Simulation summary

Within r²SCAN, from the Fermi surface, ScHfAl (space group P6_3/mmc, hexagonal) is found to have a direction-averaged plasma frequency of 3.14 eV.

MgSn2Bi2 (space group R-3m, rhombohedral) was studied in DFT-PBEsol, where its mean density of states in a window of roughly ±0.2 eV centred on E_F equals 0.357 states/eV per atom, its modulus of rigidity (Hill average) equals 19.14 GPa, its E_VRH equals 50.07 GPa, its C11 equals 74.14 GPa, its C12 equals 30.84 GPa and its C13 equals 33.68 GPa.

K2PtCl4(100) on a Ge(111) substrate was studied in r²SCAN+rVV10, where its W_sep equals 0.286 J/m2, its smallest cross-interface atomic separation equals 3.33 Å and its interfacial dipole energy equals -1.42 eV.

Within r²SCAN+rVV10 with HSE06 band edges, a Fe(100) contact to SiSe2(110) (remark: this method failed a lab check: a barrier's change between two metals on one substrate) is found to have an electron Schottky barrier of 0.633 eV and a hole Schottky barrier of 2.02 eV.

Within r²SCAN with spin–orbit coupling, holes in Cd2TeS (space group P-4m2) (remark: The undoped crystal's own electrons and holes change the coefficient by 10 μV/K or more up to 10¹⁸ per cm³ at 900 K, and the second set's often at heavier doping and lower temperature too. Those values hang on the gap, and on giving electrons and holes the same relaxation time. r2SCAN usually makes a gap too narrow. HSE06 gives these bands a gap of 1.15 eV) is found to have a highest power factor normalised by the relaxation time at room temperature with a Seebeck coefficient of magnitude no less than 100 microvolts per K of 4.1 ×10¹⁰ W/(m K² s).

Within MACE-MPA-0 (machine-learned potential), CuScTe2 (space group R3m, rhombohedral) is found to have a min. optical phonon freq. at Γ (imag. as negative) of 21.98 cm⁻¹.

A C substitutional on O in Te2SO7 (space group Pmn2_1, orthorhombic) (Wyckoff position 4b at (0.24, 0.91, 0.87), most favourable chemical potential limit for the defect) was studied in r²SCAN+rVV10 with HSE06 band edges (remark: further charges may be stable), where its E_f(q = -2, E_F = E_VBM) equals 9.98 eV.

Pm-3m KMgH3(110) on Fd-3m ZnGa2O4(110) was studied in r²SCAN+rVV10, where its W_sep equals 2.10 J/m2, its smallest cross-interface atomic separation equals 1.64 Å and its interfacial dipole energy equals -2.07 eV.